formula  space group  functional  result
orthorhombic Sn<sub>2</sub>Bi  No. 69  r2SCAN+rVV10  Bi 6p electron count per atom (filled states) 3.1; DOS-weighted average of E − E<sub>F</sub> over occupied Bi 6p states -2.93 eV
trigonal KCrTeO<sub>6</sub>  No. 149  r2SCAN  K 3p electron count per atom (filled states) 6.0; occupied K 3p band centre relative to the VBM -11.05 eV; Cr 3d electron count per atom (filled states) 3.9; occupied Cr 3d band centre relative to the VBM -3.60 eV; Te 5s electron count per atom (filled states) 0.7; occupied Te 5s band centre relative to the VBM -9.49 eV
Ag3Au8Al2  P2/m  r2SCAN  Ag 4d electron count per atom (filled states) 9.9; DOS-weighted average of E − E<sub>F</sub> over occupied Ag 4d states -4.53 eV; Au 5d electron count per atom (filled states) 9.7; DOS-weighted average of E − E<sub>F</sub> over occupied Au 5d states -4.82 eV; Al 3p electron count per atom (filled states) 2.4; DOS-weighted average of E − E<sub>F</sub> over occupied Al 3p states -4.47 eV
monoclinic PbN2I2  C2/m  r2SCAN+rVV10  I 5p electron count per atom (filled states) 5.2; occupied I 5p band centre relative to the VBM -1.30 eV
RbK3Na2I6  C2/m  r2SCAN+rVV10  Rb 4p electron count per atom (filled states) 6.0; occupied Rb 4p band centre relative to the VBM -9.33 eV; K 3p electron count per atom (filled states) 6.0; occupied K 3p band centre relative to the VBM -12.38 eV; I 5p electron count per atom (filled states) 5.7; occupied I 5p band centre relative to the VBM -0.68 eV
tetragonal Mg<sub>3</sub>NpN<sub>4</sub>  No. 139  r2SCAN  Np 6d electron count per atom (filled states) 2.1; occupied Np 6d band centre relative to the VBM -3.90 eV; Np 5f electron count per atom (filled states) 3.9; occupied Np 5f band centre relative to the VBM -1.45 eV; N 2p electron count per atom (filled states) 4.3; occupied N 2p band centre relative to the VBM -2.57 eV
orthorhombic Ba<sub>2</sub>ZnN  No. 62  r2SCAN+rVV10  Ba 5p electron count per atom (filled states) 6.0; DOS-weighted average of E − E<sub>F</sub> over occupied Ba 5p states -13.73 eV; Zn 3d electron count per atom (filled states) 10; DOS-weighted average of E − E<sub>F</sub> over occupied Zn 3d states -7.01 eV; N 2p electron count per atom (filled states) 4.7; DOS-weighted average of E − E<sub>F</sub> over occupied N 2p states -2.01 eV
La2Y3Sn2  C2/m  r2SCAN  Sn 5s electron count per atom (filled states) 1.3; DOS-weighted average of E − E<sub>F</sub> over occupied Sn 5s states -7.29 eV; Sn 5p electron count per atom (filled states) 3.2; DOS-weighted average of E − E<sub>F</sub> over occupied Sn 5p states -1.91 eV
Al5P3S3  Pmm2  r2SCAN  Al 3p electron count per atom (filled states) 1.7; P 3p electron count per atom (filled states) 4.0; occupied P 3p band centre relative to the VBM -2.72 eV; S 3p electron count per atom (filled states) 4.7; occupied S 3p band centre relative to the VBM -2.85 eV
orthorhombic Ba<sub>3</sub>SiAs<sub>4</sub>  No. 62  r2SCAN+rVV10  Ba 5p electron count per atom (filled states) 6.0; occupied Ba 5p band centre relative to the VBM -13.03 eV; Si 3p electron count per atom (filled states) 2.5; As 4s electron count per atom (filled states) 1.7; occupied As 4s band centre relative to the VBM -9.73 eV; As 4p electron count per atom (filled states) 4.3
triclinic C<sub>17</sub>H<sub>12</sub>ClN<sub>3</sub>O<sub>5</sub>  No. 2  r2SCAN+rVV10  N 2p electron count per atom (filled states) 3.0; occupied N 2p band centre relative to the VBM -5.54 eV; Cl 3p electron count per atom (filled states) 5.1; occupied Cl 3p band centre relative to the VBM -3.07 eV
orthorhombic Mg<sub>6</sub>GaGe<sub>2</sub>  No. 71  r2SCAN  Ga 4s electron count per atom (filled states) 1.6; DOS-weighted average of E − E<sub>F</sub> over occupied Ga 4s states -6.33 eV; Ga 4p electron count per atom (filled states) 4.0; DOS-weighted average of E − E<sub>F</sub> over occupied Ga 4p states -1.66 eV; Ge 4s electron count per atom (filled states) 1.7; DOS-weighted average of E − E<sub>F</sub> over occupied Ge 4s states -8.46 eV
orthorhombic ordered Hg<sub>0.5</sub>Cd<sub>0.5</sub>Te  No. 60  r2SCAN+rVV10  Te 5p electron count per atom (filled states) 4.8; occupied Te 5p band centre relative to the VBM -1.85 eV
orthorhombic SrCaPdCu  No. 38  r2SCAN  Pd 4d electron count per atom (filled states) 9.7; DOS-weighted average of E − E<sub>F</sub> over occupied Pd 4d states -2.86 eV; Cu 3d electron count per atom (filled states) 9.9; DOS-weighted average of E − E<sub>F</sub> over occupied Cu 3d states -2.83 eV
tetragonal Mn<sub>2</sub>CoZnN  No. 123  r2SCAN  Mn 3d electron count per atom (filled states) 5.6; DOS-weighted average of E − E<sub>F</sub> over occupied Mn 3d states -2.98 eV; Co 3d electron count per atom (filled states) 7.8; DOS-weighted average of E − E<sub>F</sub> over occupied Co 3d states -2.24 eV; Zn 3d electron count per atom (filled states) 10; DOS-weighted average of E − E<sub>F</sub> over occupied Zn 3d states -7.59 eV
orthorhombic La<sub>11</sub>In<sub>9</sub>Al<sub>4</sub>  No. 65  r2SCAN  La 5d electron count per atom (filled states) 2.2; DOS-weighted average of E − E<sub>F</sub> over occupied La 5d states -1.63 eV; La 4f electron count per atom (filled states) 0.1; DOS-weighted average of E − E<sub>F</sub> over occupied La 4f states -0.96 eV; In 5s electron count per atom (filled states) 1.1; DOS-weighted average of E − E<sub>F</sub> over occupied In 5s states -5.44 eV
tetragonal LaIrAs  No. 109  r2SCAN  La 5d electron count per atom (filled states) 2.0; DOS-weighted average of E − E<sub>F</sub> over occupied La 5d states -2.80 eV; La 4f electron count per atom (filled states) 0.2; DOS-weighted average of E − E<sub>F</sub> over occupied La 4f states -1.77 eV; Ir 5d electron count per atom (filled states) 8.1; DOS-weighted average of E − E<sub>F</sub> over occupied Ir 5d states -2.50 eV
In8SnBi6  R-3  r2SCAN+rVV10  In 5s electron count per atom (filled states) 1.4; DOS-weighted average of E − E<sub>F</sub> over occupied In 5s states -4.91 eV; In 5p electron count per atom (filled states) 1.7; Sn 5s electron count per atom (filled states) 1.7; DOS-weighted average of E − E<sub>F</sub> over occupied Sn 5s states -6.67 eV; Sn 5p electron count per atom (filled states) 2.3
rhombohedral Na<sub>2</sub>LiLaCl<sub>6</sub>  No. 146  r2SCAN+rVV10  La 5d electron count per atom (filled states) 1.5; La 4f electron count per atom (filled states) 0.2; occupied La 4f band centre relative to the VBM -0.52 eV; Cl 3p electron count per atom (filled states) 5.6; occupied Cl 3p band centre relative to the VBM -0.84 eV
tetragonal NaAlSi  No. 129  r2SCAN  Al 3p electron count per atom (filled states) 2.0; DOS-weighted average of E − E<sub>F</sub> over occupied Al 3p states -4.86 eV; Si 3p electron count per atom (filled states) 3.4; DOS-weighted average of E − E<sub>F</sub> over occupied Si 3p states -2.55 eV
trigonal LiLaBe<sub>2</sub>H<sub>8</sub>  No. 147  r2SCAN  La 5d electron count per atom (filled states) 1.7; occupied La 5d band centre relative to the VBM -2.03 eV; La 4f electron count per atom (filled states) 0.2; occupied La 4f band centre relative to the VBM -0.63 eV; H 1s electron count per atom (filled states) 1.1; occupied H 1s band centre relative to the VBM -1.80 eV
LaNiAuSn2  P4/nmm  r2SCAN  La 5d electron count per atom (filled states) 2.3; DOS-weighted average of E − E<sub>F</sub> over occupied La 5d states -2.40 eV; La 4f electron count per atom (filled states) 0.2; DOS-weighted average of E − E<sub>F</sub> over occupied La 4f states -1.68 eV; Ni 3d electron count per atom (filled states) 8.9; DOS-weighted average of E − E<sub>F</sub> over occupied Ni 3d states -1.95 eV
rhombohedral Sr<sub>12</sub>RhAu<sub>6</sub>  No. 148  r2SCAN  Rh 4d electron count per atom (filled states) 9.2; DOS-weighted average of E − E<sub>F</sub> over occupied Rh 4d states -1.83 eV; Au 5d electron count per atom (filled states) 9.9; DOS-weighted average of E − E<sub>F</sub> over occupied Au 5d states -4.82 eV
rhombohedral ScNb<sub>6</sub>Sn<sub>5</sub>  No. 166  r2SCAN  Sn 5p electron count per atom (filled states) 2.8; DOS-weighted average of E − E<sub>F</sub> over occupied Sn 5p states -2.89 eV